Calculated properties

crystal & space group & case & theory & remark & result \\
\hline
Ga3PtRh & Immm & - & r2SCAN meta-GGA & - & density of states at the Fermi level 0.30 per eV per atom \\
amorphous La2Si2O7 & - & interstitial Mg, mean over sites & r2SCAN meta-GGA & the same calculation in HSE06 failed its lab check; a learned potential made the glass & (2+/+) thermodynamic transition level above the valence band edge 3.91 eV; (+/0) thermodynamic transition level above the valence band edge 3.74 eV; (2+/0) thermodynamic transition level above the valence band edge 3.83 eV \\